tetragonal RbAgCaH4 (space group No. 107)
functional: BLYP
volume: 20.0 Å³ per atom

monoclinic Rb3Ho2TmTe6 (space group No. 12)
functional: r2SCAN+rVV10
hole mass (along b): 0.37 m_e
hole mass (along a): 0.37 m_e
hole mass (normal to the ab plane): 2.6 m_e

orthorhombic CuZrTiO5 (space group No. 19)
functional: r2SCAN meta-GGA
elastic constant (C44): 41.7 GPa
elastic constant (C55): 63.8 GPa
elastic constant (C66): 100 GPa

monoclinic Rb2HAsO4·2H2O (space group No. 14)
functional: r2SCAN meta-GGA
electrons per atom (filled shells, As 4p): 1.2
band centre from the valence band top (filled shells, As 4p): -3.87 eV
electrons per atom (filled shells, O 2p): 5.0
band centre from the valence band top (filled shells, O 2p): -2.10 eV

monoclinic K2NpSbSe4 (space group No. 10)
functional: r2SCAN+rVV10
net moment: 0.50 μB per atom

trigonal Hf2(CN2)N2 (space group No. 164), V_N center, Wyckoff position 2d (1/3, 2/3, 0.61)
functional: r2SCAN with HSE06 band edges
remark: further charges may be stable
transition level above valence band (0/-1): 3.17 eV
transition level below conduction band (0/-1): 0.38 eV
transition level above valence band (-1/-2): 3.48 eV
transition level below conduction band (-1/-2): 0.07 eV
transition level above valence band (-2/-3): 3.50 eV
transition level below conduction band (-2/-3): 0.05 eV

CuAu(101) on TiO2-terminated SrTiO3(001)
functional: r2SCAN+rVV10 with HSE06 band edges
electron barrier: 0.408 eV

a-Ge19Se76Sn5
functional: r2SCAN+rVV10
remark: a learned potential made the glass; this method failed its lab check; its conductivities tend to be low
Allen-Feldman thermal conductivity (600 K): 0.136 W/(m K)

triclinic SrCaAl2Si2N6 (space group No. 1)
functional: HSE06 hybrid DFT
electronic permittivity: 4.34
refractive index: 2.08
birefringence: 0.052
reflectance below the gap: 0.123
electronic polarisability: 18.1 Å³ per formula unit

orthorhombic RhGaS (space group No. 31), [010] axis strained uniaxially by +2%
functional: PBEsol+DMFT
largest lasting moment of a d shell in the paramagnet: 0.020 μB
largest instantaneous moment of a d shell: 1.217 μB

tetragonal Ca2SiB2O7 (space group No. 113), P_Si center, at the allowed chemical potentials that minimize its formation energy
functional: r2SCAN with HSE06 band edges
formation energy with Fermi level at valence band top (charge +1): -2.76 eV
formation energy with Fermi level at valence band top (charge 0): 3.44 eV
formation energy with Fermi level at valence band top (charge -1): 8.31 eV
formation energy with Fermi level at valence band top (charge -2): 15.11 eV
formation energy with Fermi level at valence band top (charge -3): 21.92 eV

orthorhombic CrPS3 (space group No. 62)
functional: r2SCAN+rVV10
shear modulus: 19.7 GPa
Young's modulus: 48.2 GPa
Poisson ratio: 0.22
density: 3.05 g/cm³
hydrostatic bulk modulus: 22.7 GPa
universal anisotropy index: 2.6